First-principles data

compound; space group; functional; remark; result
orthorhombic Pb3ZrSn2O9; Cmmm; PBEsol; -; unit cell volume (30 atoms) 413.9 Å³
AlSiS3; R-3; r²SCAN+rVV10; -; "unit cell volume (hexagonal axes) 578.7 Å³; number of formula units Z 6"
Ca2Au2Mg3ZnGa2; C2; r²SCAN+SOC; -; "conventional cell volume 414.6 Å³; number of atoms in the cell 20"
tetragonal ZrNbTa2Ge2; P4mm; HSEsol; -; "unit-cell volume 104.6 Å³; number of formula units Z 1"
SrPtCuZn; R3m; PBEsol; -; "volume of the conventional unit cell (hexagonal axes) 251.3 Å³; number of atoms in the cell 12"
monoclinic CaSn(PO4)2; C2/m; r2SCAN; -; unit cell volume (24 atoms) 302.9 Å³
trigonal HfSnO2; P321; PBEsol; -; volume of the conventional unit cell (12 atoms) 189.7 Å³
orthorhombic In3AlP3Bi; Amm2; PET-OMat-S (machine-learned potential); doubtful: it relaxed to a cell whose proportions differ from the given one's by over 8%; "unit cell volume (Z = 2) 394.8 Å³; volume per atom 24.68 Å³"
Ca2LaVO6; P21/c; PBE+U; -; cell volume (Z = 2) 269.2 Å³
chalcopyrite BeSiSb2; I-42d; HSE06+D3; -; "volume of the conventional unit cell 371.8 Å³; number of formula units Z 4; volume per atom 23.24 Å³"
cubic Se; Pm-3m; SCAN; -; "unit-cell volume 22.11 Å³; number of atoms in the cell 1"
tetragonal Ca5OS4; I4/mmm; PBE+D3; -; "unit-cell volume 428.9 Å³; number of formula units Z 2; volume per atom 21.45 Å³"
monoclinic C5H2Cl3N; P2_1/c; r²SCAN+rVV10; -; "conventional cell volume 632.3 Å³; number of atoms in the cell 44"
Ta3VO10; Amm2; PET-MAD-S 1.6 (machine-learned potential); -; volume of the unit cell (28 atoms) 455.3 Å³
rhombohedral Ba2NCl; R-3m; SevenNet-l3i5 (machine-learned potential); -; "cell volume V (hexagonal axes) 344.0 Å³; number of formula units Z 3"
monoclinic SnZnSeTe; Pm; HSE06; -; "volume of the conventional unit cell 123.9 Å³; number of atoms in the cell 4"
tetragonal NbGe6; I4/mmm; r2SCAN; -; "volume of the conventional unit cell (14 atoms) 267.3 Å³; volume per atom 19.09 Å³"
hexagonal SrO; P6_3/mmc; PBEsol; -; unit cell volume (Z = 2) 66.10 Å³
monoclinic Li2Tl2SiS6; Cc; r2SCAN; -; volume of the conventional unit cell (44 atoms) 1006 Å³
trigonal Ti5ZrN6; P-3m1; PBE; -; volume of the unit cell (12 atoms) 120.2 Å³
Cs2HgGe4Te8; I-42m; r²SCAN+rVV10; -; volume of the conventional unit cell (Z = 2) 1258 Å³
hexagonal close-packed Zn; -; r2SCAN; -; unit cell volume (2 atoms) 29.17 Å³
P2NCl7; R-3; r²SCAN+D4; -; "unit-cell volume (hexagonal axes) 778.2 Å³; number of formula units Z 3"
orthorhombic Y2HfO5; Cmcm; HSE06; -; "volume of the conventional unit cell (Z = 4) 494.1 Å³; volume per atom 15.44 Å³"